Ta2FeCoIr2Zn2 (No. 115) / r2SCAN meta-GGA / modulus of rigidity 74.9 GPa / modulus of elasticity 200 GPa / Poisson's ratio 0.34 / density ρ 14.6 g cm⁻³ / bulk modulus −V(∂P/∂V) 207 GPa / Ranganathan–Ostoja-Starzewski anisotropy index 2.7